Computed values

At the r²SCAN level, B<sub>4</sub>CrMn (Immm) shows an interband contribution to ε<sub>2</sub> at 3 eV of 16 and an interband contribution to ε<sub>2</sub> at 5 eV of 7.3.

At the r²SCAN level, TaW<sub>2</sub> (C2/m) shows an interband contribution to ε<sub>2</sub> at 3 eV of 19 and an interband contribution to ε<sub>2</sub> at 5 eV of 18.

According to r²SCAN, Cu<sub>3</sub>FeTi<sub>8</sub> (P4/mmm) has an interband contribution to ε<sub>2</sub> at 0.5 eV of 63, an interband contribution to ε<sub>2</sub> at 0.75 eV of 43, an interband contribution to ε<sub>2</sub> at 1 eV of 35, an interband contribution to ε<sub>2</sub> at 1.25 eV of 37, an interband contribution to ε<sub>2</sub> at 1.5 eV of 29 and an interband contribution to ε<sub>2</sub> at 2 eV of 31.

At the r²SCAN level, AlNScZr<sub>2</sub> (P4/mmm) shows an interband contribution to ε<sub>2</sub> at 3 eV of 16 and an interband contribution to ε<sub>2</sub> at 5 eV of 5.9.

According to r2SCAN+rVV10, SrNiSb (P63/mmc) has an interband contribution to ε<sub>2</sub> at 0.5 eV of 4.3, an interband contribution to ε<sub>2</sub> at 0.75 eV of 29, an interband contribution to ε<sub>2</sub> at 1 eV of 11, an interband contribution to ε<sub>2</sub> at 1.25 eV of 12, an interband contribution to ε<sub>2</sub> at 1.5 eV of 8.7 and an interband contribution to ε<sub>2</sub> at 2 eV of 8.2.

At the r2SCAN+rVV10 level, CaSb<sub>6</sub>Y<sub>5</sub> (C2/m) shows an interband contribution to ε<sub>2</sub> at 0.5 eV of 10, an interband contribution to ε<sub>2</sub> at 0.75 eV of 13, an interband contribution to ε<sub>2</sub> at 1 eV of 13, an interband contribution to ε<sub>2</sub> at 1.25 eV of 13, an interband contribution to ε<sub>2</sub> at 1.5 eV of 11 and an interband contribution to ε<sub>2</sub> at 2 eV of 8.4.

At the r²SCAN level, Au<sub>9</sub>Mg<sub>2</sub>Zn<sub>3</sub> (C222) shows an interband contribution to ε<sub>2</sub> at 0.5 eV of 73, an interband contribution to ε<sub>2</sub> at 0.75 eV of 47, an interband contribution to ε<sub>2</sub> at 1 eV of 45, an interband contribution to ε<sub>2</sub> at 1.25 eV of 42, an interband contribution to ε<sub>2</sub> at 1.5 eV of 30 and an interband contribution to ε<sub>2</sub> at 2 eV of 14.

According to r²SCAN, GaPd<sub>4</sub>Sn<sub>2</sub>Sr (R-3m) has an interband contribution to ε<sub>2</sub> at 0.5 eV of 33, an interband contribution to ε<sub>2</sub> at 0.75 eV of 19, an interband contribution to ε<sub>2</sub> at 1 eV of 17, an interband contribution to ε<sub>2</sub> at 1.25 eV of 15, an interband contribution to ε<sub>2</sub> at 1.5 eV of 14 and an interband contribution to ε<sub>2</sub> at 2 eV of 11.

At the r²SCAN level, Y2HfNbN4 (P2/m) shows an interband contribution to ε<sub>2</sub> at 3 eV of 3.2 and an interband contribution to ε<sub>2</sub> at 5 eV of 3.6.

At the r²SCAN level, AuCu3-type In<sub>3</sub>Th shows an interband contribution to ε<sub>2</sub> at 0.5 eV of 58, an interband contribution to ε<sub>2</sub> at 0.75 eV of 48, an interband contribution to ε<sub>2</sub> at 1 eV of 35, an interband contribution to ε<sub>2</sub> at 1.25 eV of 29, an interband contribution to ε<sub>2</sub> at 1.5 eV of 23 and an interband contribution to ε<sub>2</sub> at 2 eV of 22.

According to r2SCAN+rVV10, CaLaN (P4/nmm) has an interband contribution to ε<sub>2</sub> at 0.5 eV of 30, an interband contribution to ε<sub>2</sub> at 0.75 eV of 9.5, an interband contribution to ε<sub>2</sub> at 1 eV of 5.4, an interband contribution to ε<sub>2</sub> at 1.25 eV of 7.0, an interband contribution to ε<sub>2</sub> at 1.5 eV of 8.9 and an interband contribution to ε<sub>2</sub> at 2 eV of 4.7.

At the r²SCAN level, AlLuPd (P-62m) shows an interband contribution to ε<sub>2</sub> at 0.5 eV of 55, an interband contribution to ε<sub>2</sub> at 0.75 eV of 46, an interband contribution to ε<sub>2</sub> at 1 eV of 31, an interband contribution to ε<sub>2</sub> at 1.25 eV of 24, an interband contribution to ε<sub>2</sub> at 1.5 eV of 15 and an interband contribution to ε<sub>2</sub> at 2 eV of 13.

At the r²SCAN level, Al5Si (Cm) shows an interband contribution to ε<sub>2</sub> at 0.5 eV of 267, an interband contribution to ε<sub>2</sub> at 0.75 eV of 162, an interband contribution to ε<sub>2</sub> at 1 eV of 97, an interband contribution to ε<sub>2</sub> at 1.25 eV of 75, an interband contribution to ε<sub>2</sub> at 1.5 eV of 43 and an interband contribution to ε<sub>2</sub> at 2 eV of 18.

According to r²SCAN, AgPt<sub>3</sub>Y<sub>4</sub> (Pm) has an interband contribution to ε<sub>2</sub> at 3 eV of 11 and an interband contribution to ε<sub>2</sub> at 5 eV of 7.3.

At the r²SCAN level, Cu<sub>10</sub>HfY (Pmmm) shows an interband contribution to ε<sub>2</sub> at 0.5 eV of 95, an interband contribution to ε<sub>2</sub> at 0.75 eV of 71, an interband contribution to ε<sub>2</sub> at 1 eV of 37, an interband contribution to ε<sub>2</sub> at 1.25 eV of 22, an interband contribution to ε<sub>2</sub> at 1.5 eV of 16 and an interband contribution to ε<sub>2</sub> at 2 eV of 12.

At the r²SCAN level, cubic Laves phase NdPt<sub>2</sub> shows an interband contribution to ε<sub>2</sub> at 0.5 eV of 51, an interband contribution to ε<sub>2</sub> at 0.75 eV of 60, an interband contribution to ε<sub>2</sub> at 1 eV of 55, an interband contribution to ε<sub>2</sub> at 1.25 eV of 28, an interband contribution to ε<sub>2</sub> at 1.5 eV of 30 and an interband contribution to ε<sub>2</sub> at 2 eV of 32.

According to r²SCAN, CaIn<sub>4</sub>Rh (Cmcm) has an interband contribution to ε<sub>2</sub> at 0.5 eV of 117, an interband contribution to ε<sub>2</sub> at 0.75 eV of 51, an interband contribution to ε<sub>2</sub> at 1 eV of 37, an interband contribution to ε<sub>2</sub> at 1.25 eV of 30, an interband contribution to ε<sub>2</sub> at 1.5 eV of 24 and an interband contribution to ε<sub>2</sub> at 2 eV of 18.

According to r²SCAN, BiCa<sub>3</sub>Pt<sub>8</sub> (R3m) has an interband contribution to ε<sub>2</sub> at 3 eV of 14 and an interband contribution to ε<sub>2</sub> at 5 eV of 6.7.

According to r²SCAN, GaInRh<sub>4</sub>Sc<sub>2</sub> (P4/mmm) has an interband contribution to ε<sub>2</sub> at 0.5 eV of 45, an interband contribution to ε<sub>2</sub> at 0.75 eV of 46, an interband contribution to ε<sub>2</sub> at 1 eV of 40, an interband contribution to ε<sub>2</sub> at 1.25 eV of 33, an interband contribution to ε<sub>2</sub> at 1.5 eV of 28 and an interband contribution to ε<sub>2</sub> at 2 eV of 16.

According to r²SCAN, InPd<sub>2</sub>Y<sub>6</sub> (Immm) has an interband contribution to ε<sub>2</sub> at 3 eV of 8.7 and an interband contribution to ε<sub>2</sub> at 5 eV of 6.9.

At the r²SCAN level, LaPd<sub>9</sub>Y<sub>2</sub> (P4/mmm) shows an interband contribution to ε<sub>2</sub> at 3 eV of 21 and an interband contribution to ε<sub>2</sub> at 5 eV of 11.

At the r²SCAN level, beta1-NiZn (P4/mmm) shows an interband contribution to ε<sub>2</sub> at 3 eV of 5.6 and an interband contribution to ε<sub>2</sub> at 5 eV of 6.7.

At the r²SCAN level, AgPRu (P4/nmm) shows an interband contribution to ε<sub>2</sub> at 0.5 eV of 3.5, an interband contribution to ε<sub>2</sub> at 0.75 eV of 1.9, an interband contribution to ε<sub>2</sub> at 1 eV of 6.3, an interband contribution to ε<sub>2</sub> at 1.25 eV of 9.9, an interband contribution to ε<sub>2</sub> at 1.5 eV of 11 and an interband contribution to ε<sub>2</sub> at 2 eV of 23.

At the r²SCAN level, Hf<sub>4</sub>NiPt (I422) shows an interband contribution to ε<sub>2</sub> at 3 eV of 12 and an interband contribution to ε<sub>2</sub> at 5 eV of 7.3.

At the r²SCAN level, Ga<sub>8</sub>Ni<sub>6</sub>Si (R-3) shows an interband contribution to ε<sub>2</sub> at 3 eV of 14 and an interband contribution to ε<sub>2</sub> at 5 eV of 12.

At the r²SCAN level, Cu<sub>2</sub>GaSr (P6<sub>3</sub>/mmc) shows an interband contribution to ε<sub>2</sub> at 0.5 eV of 42, an interband contribution to ε<sub>2</sub> at 0.75 eV of 18, an interband contribution to ε<sub>2</sub> at 1 eV of 12, an interband contribution to ε<sub>2</sub> at 1.25 eV of 13, an interband contribution to ε<sub>2</sub> at 1.5 eV of 11 and an interband contribution to ε<sub>2</sub> at 2 eV of 6.9.

At the r²SCAN level, C<sub>2</sub>GaSiTa<sub>4</sub> (P-6m2) shows an interband contribution to ε<sub>2</sub> at 3 eV of 15 and an interband contribution to ε<sub>2</sub> at 5 eV of 10.

According to r²SCAN, AgAuSr<sub>2</sub> (Amm2) has an interband contribution to ε<sub>2</sub> at 0.5 eV of 21, an interband contribution to ε<sub>2</sub> at 0.75 eV of 40, an interband contribution to ε<sub>2</sub> at 1 eV of 26, an interband contribution to ε<sub>2</sub> at 1.25 eV of 17, an interband contribution to ε<sub>2</sub> at 1.5 eV of 12 and an interband contribution to ε<sub>2</sub> at 2 eV of 9.2.

At the r²SCAN level, GeTi<sub>3</sub> (Pm-3m) shows an interband contribution to ε<sub>2</sub> at 0.5 eV of 81, an interband contribution to ε<sub>2</sub> at 0.75 eV of 69, an interband contribution to ε<sub>2</sub> at 1 eV of 52, an interband contribution to ε<sub>2</sub> at 1.25 eV of 41, an interband contribution to ε<sub>2</sub> at 1.5 eV of 19 and an interband contribution to ε<sub>2</sub> at 2 eV of 17.

According to r²SCAN, ordered AuIn<sub>0.5</sub>Al<sub>1.5</sub> (P-4m2) has an interband contribution to ε<sub>2</sub> at 0.5 eV of 41, an interband contribution to ε<sub>2</sub> at 0.75 eV of 15, an interband contribution to ε<sub>2</sub> at 1 eV of 7.2, an interband contribution to ε<sub>2</sub> at 1.25 eV of 4.2, an interband contribution to ε<sub>2</sub> at 1.5 eV of 3.7 and an interband contribution to ε<sub>2</sub> at 2 eV of 4.8.

According to r2SCAN+rVV10, SrBi2 (P21/m) has an interband contribution to ε<sub>2</sub> at 0.5 eV of 35, an interband contribution to ε<sub>2</sub> at 0.75 eV of 30, an interband contribution to ε<sub>2</sub> at 1 eV of 27, an interband contribution to ε<sub>2</sub> at 1.25 eV of 30, an interband contribution to ε<sub>2</sub> at 1.5 eV of 29 and an interband contribution to ε<sub>2</sub> at 2 eV of 21.

At the r²SCAN level, La<sub>5</sub>NS<sub>4</sub> (R-3m) shows an interband contribution to ε<sub>2</sub> at 3 eV of 3.3 and an interband contribution to ε<sub>2</sub> at 5 eV of 3.6.